Crystal & Symmetry & Theory & Result \\
\hline
Sc$_4$MnRh$_5$ & P4/mmm & DFT (r2SCAN) & energy above the convex hull 20 meV atom⁻¹; E$_{coh}$ 5.61 eV per atom; DOS at the Fermi level 0.24 per eV per atom; γ$_{band}$ 5.6 mJ/(mol K²); mass density 7.76 g/cc \\
Y$_2$CuGa & P4/mmm & DFT (r2SCAN) & energy above the convex hull 60 meV atom⁻¹; E$_{coh}$ 4.19 eV per atom; DOS at the Fermi level 0.61 per eV per atom; γ$_{band}$ 5.76 mJ/(mol K²); mass density 5.91 g/cc \\
Pt2ZrIn & Fm-3m & DFT (r2SCAN) & energy above the convex hull 58 meV atom⁻¹; E$_{coh}$ 5.77 eV per atom; DOS at the Fermi level 0.52 per eV per atom; γ$_{band}$ 4.92 mJ/(mol K²); mass density 13.69 g/cc; formation energy with SOC -0.878 eV per atom \\
NaAuIn$_2$ & Cmcm & DFT (r2SCAN) & energy above the convex hull 0.0 meV atom⁻¹; E$_{coh}$ 2.71 eV per atom; DOS at the Fermi level 0.31 per eV per atom; γ$_{band}$ 2.96 mJ/(mol K²); mass density 8.07 g/cc; formation energy with SOC -0.394 eV per atom \\
TaRuIrPt & Pmmm & DFT (r2SCAN) & energy above the convex hull 1 meV atom⁻¹; E$_{coh}$ 7.41 eV per atom; DOS at the Fermi level 0.36 per eV per atom; γ$_{band}$ 3.40 mJ/(mol K²); mass density 18.7 g/cc; formation energy with SOC -0.648 eV per atom \\
Pd$_3$Cu$_3$Zn$_2$ & Pmmm & DFT (r2SCAN) & energy above the convex hull 40 meV atom⁻¹; E$_{coh}$ 3.69 eV per atom; DOS at the Fermi level 0.26 per eV per atom; γ$_{band}$ 4.88 mJ/(mol K²); mass density 10.06 g/cc \\
Pt12In3Sn & P4/mmm & DFT (r2SCAN) & energy above the convex hull 2 meV atom⁻¹; E$_{coh}$ 5.34 eV per atom; DOS at the Fermi level 0.69 per eV per atom; γ$_{band}$ 26.2 mJ/(mol K²); mass density 17.97 g/cc; formation energy with SOC -0.397 eV per atom \\
Ti3RuCu2 & P4/mmm & DFT (r2SCAN) & energy above the convex hull 56 meV atom⁻¹; E$_{coh}$ 5.01 eV per atom; DOS at the Fermi level 0.60 per eV per atom; γ$_{band}$ 8.52 mJ/(mol K²); mass density 7.16 g/cc \\
MgMnO$_4$ & C222$_1$ & r2SCAN+U & energy above the convex hull 256 meV atom⁻¹; DOS at the Fermi level 0.16 per eV per atom; γ$_{band}$ 2.22 mJ/(mol K²); mass density 3.33 g/cc \\
Mg$_5$PdZn$_4$ & P4/mmm & DFT (r2SCAN) & energy above the convex hull 56 meV atom⁻¹; E$_{coh}$ 2.07 eV per atom; DOS at the Fermi level 0.28 per eV per atom; γ$_{band}$ 6.6 mJ/(mol K²); mass density 4.78 g/cc \\
Cu$_3$SnF$_8$ & C222 & DFT (r2SCAN) & energy above the convex hull 154 meV atom⁻¹; E$_{coh}$ 3.72 eV per atom; DOS at the Fermi level 0.53 per eV per atom; γ$_{band}$ 15.1 mJ/(mol K²); mass density 4.46 g/cc; formation energy with SOC -1.886 eV per atom \\
FeNbSe2 & P21/c & r2SCAN+rVV10 & energy above the convex hull 152 meV atom⁻¹; E$_{coh}$ 4.91 eV per atom; DOS at the Fermi level 0.19 per eV per atom; γ$_{band}$ 1.84 mJ/(mol K²); mass density 6.28 g/cc \\
Ti3MoIr2 & P4/mmm & DFT (r2SCAN) & energy above the convex hull 80 meV atom⁻¹; E$_{coh}$ 6.39 eV per atom; DOS at the Fermi level 0.65 per eV per atom; γ$_{band}$ 9.12 mJ/(mol K²); mass density 11.45 g/cc; formation energy with SOC -0.726 eV per atom \\
MnAu$_{14}$Zn & Amm2 & DFT (r2SCAN) & energy above the convex hull 35 meV atom⁻¹; E$_{coh}$ 3.35 eV per atom; DOS at the Fermi level 0.31 per eV per atom; γ$_{band}$ 11.5 mJ/(mol K²); mass density 17.32 g/cc; formation energy with SOC -0.068 eV per atom \\
Ag$_6$InGa$_5$ & C2/m & DFT (r2SCAN) & energy above the convex hull 70 meV atom⁻¹; E$_{coh}$ 2.77 eV per atom; DOS at the Fermi level 0.31 per eV per atom; γ$_{band}$ 8.9 mJ/(mol K²); mass density 8.67 g/cc \\
MnCo$_3$Zn & Cmcm & DFT (r2SCAN) & energy above the convex hull 68 meV atom⁻¹; E$_{coh}$ 3.82 eV per atom; DOS at the Fermi level 0.64 per eV per atom; γ$_{band}$ 7.60 mJ/(mol K²); mass density 8.45 g/cc \\
ZrNi$_{12}$ & I4/mmm & DFT (r2SCAN) & energy above the convex hull 62 meV atom⁻¹; E$_{coh}$ 4.81 eV per atom; DOS at the Fermi level 1.22 per eV per atom; γ$_{band}$ 37.4 mJ/(mol K²); mass density 8.87 g/cc \\
CaCu$_2$Zn$_2$ & I4/mmm & DFT (r2SCAN) & energy above the convex hull 62 meV atom⁻¹; E$_{coh}$ 2.72 eV per atom; DOS at the Fermi level 0.40 per eV per atom; γ$_{band}$ 4.75 mJ/(mol K²); mass density 5.74 g/cc \\
Y$_3$Mg$_2$In$_4$ & C2/m & DFT (r2SCAN) & energy above the convex hull 41 meV atom⁻¹; E$_{coh}$ 3.33 eV per atom; DOS at the Fermi level 0.50 per eV per atom; γ$_{band}$ 10.71 mJ/(mol K²); mass density 5.69 g/cc \\
Ba3LaTi4O12 & P4/mmm & r2SCAN+U & energy above the convex hull 2 meV atom⁻¹; DOS at the Fermi level 0.15 per eV per atom; γ$_{band}$ 7.0 mJ/(mol K²); mass density 6.14 g/cc \\
CsPb$_2$MnBr$_8$ & P-1 & r2SCAN+U+rVV10 & energy above the convex hull 46 meV atom⁻¹; DOS at the Fermi level 0.17 per eV per atom; γ$_{band}$ 4.8 mJ/(mol K²); mass density 5.21 g/cc; formation energy with SOC -1.119 eV per atom \\
Ni$_2$RuInC & P4/mmm & DFT (r2SCAN) & energy above the convex hull 63 meV atom⁻¹; E$_{coh}$ 5.15 eV per atom; DOS at the Fermi level 0.47 per eV per atom; γ$_{band}$ 5.50 mJ/(mol K²); mass density 9.47 g/cc \\
Ba$_3$Au$_4$In$_4$ & Immm & DFT (r2SCAN) & energy above the convex hull 24 meV atom⁻¹; E$_{coh}$ 3.35 eV per atom; DOS at the Fermi level 0.63 per eV per atom; γ$_{band}$ 16.3 mJ/(mol K²); mass density 8.62 g/cc; formation energy with SOC -0.687 eV per atom \\
La$_2$AgZn$_2$ & P4/mbm & DFT (r2SCAN) & energy above the convex hull 72 meV atom⁻¹; E$_{coh}$ 3.01 eV per atom; DOS at the Fermi level 0.81 per eV per atom; γ$_{band}$ 9.60 mJ/(mol K²); mass density 7.03 g/cc \\